Computed values

* Fe2Rh8Zn2SnPb3 (#139): HSE12s (remark: doubtful: the run may have ended in a false, metastable or unconverged electronic or spin state; another spin order may be lower) magnetic moment 8.92 μB per formula unit
* Ba2MgMnO6 (#225): r2SCAN magnetic moment 1.0 μB per formula unit